DFT results

kamiokite (Fe2Mo3O8) / BEEF-vdW (remark: in its own antiferromagnetic order) / net moment per formula unit 0.00 μB
As1 Cu3 Te4 (P-43m) / DFT-r2SCAN / net moment per formula unit 0.00 μB
CuPt-ordered InGaP2 / DFT-r2SCAN / net moment per formula unit 0.00 μB
Zr4Co7Ga (Amm2) / DFT-r2SCAN (remark: the magnetic order is undecided) / net moment per formula unit 0.00 μB
F3 Rb1 V1 (P63/mmc) / DFT (LDA) (remark: other calculations of this phase find no net moment) / net moment per formula unit 2.94 μB
Tm2CuAl (P4/mmm) / DFT-r2SCAN (remark: 4f moments left out) / net moment per formula unit 0.00 μB
Co2 Sc3 Sn1 (P4/mmm) / DFT-PBEsol / net moment per formula unit 0.30 μB
S2 Tl1 Yb1 (R-3m) / DFT-r2SCAN / net moment per formula unit 0.00 μB